DFT (LDA) gives Al5Cu [P4/mmm, #123] a formation energy per atom of -0.06 eV/atom.

r2SCAN, from the optical spectrum gives Sc4SiS2 [Cmcm, #63] an intraband plasma frequency of 2.40 eV.

r2SCAN+rVV10 predicts that sulphotsumoite (Bi3Te2S) (absolute temperature 300 K) has a median phonon MFP for thermal transport of 11 nm, a v_median of heat-carrying phonons of 1.1 km s⁻¹ and a median heat-carrier lifetime of 11 ps.

DFT-r2SCAN predicts that GaCuNi2 [Fm-3m, #225] (remark: elastically unstable) has an elastic stiffness constant C11 of 166 GPa, an elastic stiffness constant C12 of 202 GPa and an elastic stiffness constant C44 of 128 GPa.

DFT-r2SCAN predicts that ScHf3N [Pmn21] has an unscreened free-carrier plasma energy ħω_p of 1.93 eV, a smallest eigenvalue of the unscreened plasma frequency tensor of 1.49 eV, a lowest plasmon energy ħω_pl of 15.92 eV, a solar energy absorption of an opaque layer of 47 %, a fraction of daylight transmitted by a 10-nm-thick film of 27 % and a hyperbolic window width of 0.00 eV.

DFT-r2SCAN predicts that PbSe2O5 (lead diselenite) [P2_1/c, #14] has an averaged Pb self-IFC of 78 N/m, an averaged Se self-IFC of 516 N/m and an averaged O self-IFC of 209 N/m.

PET-OMat-S (machine-learned potential) gives SnTiSr2O6 [I4/m, #87] (remark: without LO-TO splitting) a maximum zone-center phonon frequency (no LO-TO splitting) of 757 1/cm.

r2SCAN with HSE06 band edges gives Mg on the Sn site (Mg_{Sn}) in MgSnN2 (magnesium tin nitride) [I-42d, #122] (remark: further charges may be stable) a zero-phonon line for electron capture in charge state -1 of 0.77 eV, a reorganisation energy λ for electron capture by a centre of charge -1 of 0.41 eV, an average phonon energy ⟨ħω⟩ for electron trapping at a defect of charge -1 of 55 meV, a lower bound on the electron–phonon coupling strength (Huang–Rhys S) for electron capture at defect charge -1 of 7.4 and a classical ΔEb for nonradiative electron capture at charge -1 of 0.08 eV.

r2SCAN+rVV10 gives RuO2(110)/TiN(100), coincidence cell 2 an interface separation energy of 2.23 J/m^2, a shortest distance across the interface of 1.83 angstrom and a contact potential difference Φ(film) − Φ(substrate) of 2.69 eV.

r2SCAN + spin-orbit coupling predicts that KSb2 [C2/m, #12] (remark: The undoped crystal's own electrons and holes change the coefficient by 10 μV/K or more up to 10¹⁹ per cm³ at 600 K and up to 10²⁰ at 900 K, and the second set's often at heavier doping and lower temperature too. Those values, of which some even have their sign reversed, hang on the gap, and on giving electrons and holes the same relaxation time. r2SCAN usually makes a gap too narrow. HSE06 gives these bands a gap of 0.64 eV) has a Seebeck coefficient S of the undoped material at room temperature along the principal axis of lowest conductivity of 123 uV/K, a Seebeck coefficient S of the undoped material at 600 K along the principal axis of lowest conductivity of 127 uV/K and a Seebeck coefficient S of the undoped material at 900 K along the principal axis of lowest conductivity of 98 uV/K.

r2SCAN+rVV10 gives C12H24Cl2CuN4O18Sr2 [P-1, #2] a mean Bader charge on chlorine atoms of -0.74 e.

PET-MAD-S 1.6 (machine-learned potential) gives Sc3InN2As2 [P3m1, #156] a frequency of the lowest Γ-point optical mode (negative values denote imaginary frequencies) of 20.73 1/cm.

rVV10 gives Bi2SnSe5 [P1] a volume of 33.3 Å^3/atom.

HSE06 + spin-orbit coupling predicts that the junction between Si0.96875Sn0.03125 and Si0.78125Ge0.21875 (substrate: Si0.5Ge0.5(001)) has a conduction band discontinuity ΔEc (positive if higher in the second layer) of 0.110 eV, a valence band discontinuity ΔEv (positive if higher in the first layer) of -0.0636 eV, a calculated Eg(first layer) of 0.824 eV and a calculated Eg(second layer) of 0.870 eV.

DFT-r2SCAN predicts that the (10-11) surface of LaF3 [P-3c1] (ending in F over half a plane of F, half a plane of F and La) has a calculated E_gap at the surface of 6.73 eV.

DFT-r2SCAN predicts that a neutral vacant Cd site (Va_{Cd}) in a sheet of CdI2 (cadmium(II) iodide) (36-site supercell) has a conduction band minimum below the vacuum level of 6.68 eV.

LDA+U+SOC predicts that the (11-20) surface of AuCoO2 [R-3m] (4.3 Å film) has a maximum spin magnetic moment on a single atom of 2.882 Bohr magnetons and a maximum absolute site-resolved orbital moment m_orb of 0.258 Bohr magnetons.

DFT-r2SCAN predicts that SrMgPt2Zn [I-4m2] has an electric field gradient (EFG) Vzz at strontium nuclei of 5.83 ×10²¹ V/m², an electric field gradient asymmetry η at the strontium nucleus of 0.00, a magnitude of CQ(Sr) of 43.0 MHz, a Sr NQR frequency ν_NQR (highest line) of 7.16 MHz, an electric field gradient (EFG) Vzz at magnesium nuclei of 0.32 ×10²¹ V/m² and an electric field gradient asymmetry η at the magnesium nucleus of 0.00.

HSE06 + spin-orbit coupling predicts that holes in Bi2Ti2O7 (bismuth pyrotitanate) [C2/m, #12] has a peak τ-scaled power factor σS²/τ at room temperature of 8.5 ×10¹⁰ W/(m K² s), a peak τ-scaled power factor σS²/τ at 600 K of 20 ×10¹⁰ W/(m K² s) and a peak τ-scaled power factor σS²/τ at 900 K of 29 ×10¹⁰ W/(m K² s).

r2SCAN+U gives PuTlRbF6 [P-31c, #163] a Pu spin moment magnitude (with SOC) of 3.36 Bohr magnetons and a net spin moment with SOC of 3.86 μB per formula unit.

r2SCAN + spin-orbit coupling predicts that electrons in Y15LaO24 [C2, #5] has a thermoelectric power at 900 K and a carrier density of 1e+18 cm⁻³ of -568 uV/K, a thermoelectric power at 900 K and a carrier density of 1e+19 cm⁻³ of -371 uV/K, a thermoelectric power at 900 K and a carrier density of 1e+20 cm⁻³ of -183 uV/K and a thermoelectric power at 900 K and a carrier density of 1e+21 cm⁻³ of -36 uV/K.

DFT-r2SCAN gives Sc3Ba4O10 [I4/mmm, #139] a N(EF) of 0.64 per eV per atom.

vdW-DF2 gives the (010) surface plane of Sn4Cu2Ni [C2/m, #12] (10.3 Å slab) a D(E) averaged from about 0.2 eV below to about 0.2 eV above EF of 0.412 states/eV per atom.

DFT-r2SCAN gives Er2P3N7 [P-42_1m, #113] a shortest P–N bond length of 1.57 angstrom and a shortest Er–N bond length of 2.34 angstrom.

r2SCAN+rVV10 predicts that Sr3Al2P4 [Pnnm] (at 300 K) has a 50% thermal conductivity accumulation frequency at 100 nm grain size of 73 1/cm and a 90% thermal conductivity accumulation frequency at 100 nm grain size of 221 1/cm.

r2SCAN+rVV10 gives NiAsTe4 [P2/m, #10] a Ni 3d PDOS at EF (states/eV/Ni atom) of 0.43, an As 4s PDOS at EF (states/eV/As atom) of 0.15, an As 4p PDOS at EF (states/eV/As atom) of 0.097, a Te 5s PDOS at EF (states/eV/Te atom) of 0.015 and a Te 5p PDOS at EF (states/eV/Te atom) of 0.66.

DFT-r2SCAN gives Tl3SeO4F [P-43m, #215] a formation energy per atom of -1.10 eV/atom.

r2SCAN+rVV10 predicts that SrLa3As4 [P2/c] has a volume of 29.8 Å^3/atom.

r2SCAN+U shifted to the HSE06 gap predicts that Ni2Ag5F12 [C2/m, #12] has a calculated absorption onset energy minus bandgap of 0.06 eV, a threshold energy for direct absorption of 10 per micrometer of 1.62 eV and an ideal solar cell efficiency for a 0.5 μm thick absorber with direct absorption only of 30.3 %.

SevenNet-l3i5 (machine-learned potential) gives MgNaBN2 [I-4m2, #119] (ε_[001] = -1.5%, uniaxial) a volume of 15.1 Å^3/atom.

r2SCAN + spin-orbit coupling predicts that electrons in AgHgSBr [Pmma] has a peak τ-scaled power factor σS²/τ at room temperature of 2.4 ×10¹⁰ W/(m K² s), a peak τ-scaled power factor σS²/τ at 600 K of 6.7 ×10¹⁰ W/(m K² s) and a peak τ-scaled power factor σS²/τ at 900 K of 12 ×10¹⁰ W/(m K² s).

DFT-r2SCAN predicts that FeMgGe [Pnnm, #58] has a formation energy per atom of 0.04 eV/atom.